First-principles data

DFT-PBEsol gives LuLaMgO4 in I4mm a unit cell volume of 173.6 Å³ and a number of formula units Z of 2.
r2SCAN+rVV10 predicts that CsC6P in C2/m has a unit cell volume (32 atoms) of 571.2 Å³ and a volume per atom of 17.85 Å³.
DFT (LDA) gives Sn3Te4 in R-3m a unit cell volume (hexagonal axes, 21 atoms) of 642.7 Å³.
BLYP predicts that ZnCdMgSe3 in P6_3mc has a unit cell volume of 333.1 Å³ and a number of atoms in the cell of 12.
DFT (r2SCAN) gives Nb8K5Rb3N16 in Pc a unit cell volume of 1183 Å³ and a number of atoms in the cell of 64.
DFT (r2SCAN) gives RhLu in Pm-3m a unit cell volume of 37.02 Å³, a number of atoms in the cell of 2 and a volume per atom of 18.51 Å³.
DFT-PBEsol predicts that In4HgSb4Te in R3m has a unit cell volume (hexagonal axes) of 1041 Å³, a number of atoms in the cell of 30 and a volume per atom of 34.70 Å³.
r2SCAN+U predicts that Fe3O4 in C2/m has a unit cell volume (56 atoms) of 612.6 Å³.
DFT-PBEsol gives Hf2PbSrO6 in P4/mmm a unit cell volume of 137.9 Å³ and a number of atoms in the cell of 10.
DFT-PBEsol predicts that Ga6AsBi5 in R3 has a unit cell volume (hexagonal axes) of 1077 Å³ and a number of atoms in the cell of 36.
DFT-PBEsol predicts that Rh2VSn in I4/mmm has a unit cell volume of 118.4 Å³, a number of formula units Z of 2 and a volume per atom of 14.80 Å³.
DFT (r2SCAN) predicts that Al2GaFeMn2 in Pmmm has a unit cell volume of 81.48 Å³ and a number of atoms in the cell of 6.
DFT-PBEsol predicts that RbTlIn2I2Cl2 in P2/m has a unit cell volume (Z = 1) of 305.8 Å³ and a volume per atom of 38.22 Å³.
DFT-PBEsol predicts that K4GaB3C4 in Imm2 has a unit cell volume of 308.9 Å³, a number of atoms in the cell of 24 and a volume per atom of 12.87 Å³.
DFT-PBEsol predicts that HfSiO4 in F-43m has a unit cell volume of 553.7 Å³ and a number of formula units Z of 4.
DFT (r2SCAN) predicts that LuNa3F6 in P2_1/c has a unit cell volume of 497.6 Å³ and a number of atoms in the cell of 40.
DFT (r2SCAN) predicts that Sc7Rh3 in P63mc has a unit cell volume (20 atoms) of 414.8 Å³.
PET-MAD-S 1.6 (machine-learned potential) predicts that TiAg2STe2 in Cmc2_1 (remark: doubtful: the cells may differ in a second way, such as a distortion that only some of them made, so their differences needn't come from the stated change) has a unit cell volume of 581.0 Å³ and a number of atoms in the cell of 24.
MACE-MPA-0 (machine-learned potential) predicts that Al7Ag in P2/m has a unit cell volume (Z = 1) of 132.5 Å³.
rVV10 predicts that V2LaSi2C in P4/mmm has a unit cell volume of 94.51 Å³ and a number of atoms in the cell of 6.
DFT (r2SCAN) gives Al3Nb in P6_3/mmc a unit cell volume of 126.6 Å³ and a number of formula units Z of 2.
LDA+U gives PbBi2SrO6 in R3 a unit cell volume (hexagonal axes) of 477.6 Å³ and a number of formula units Z of 3.
DFT (r2SCAN) gives δ-NbN a unit cell volume (Z = 4) of 85.59 Å³ and a volume per atom of 10.70 Å³.
DFT (LDA) gives Mn6CuZnN2 in P4/mmm a unit cell volume (10 atoms) of 99.55 Å³.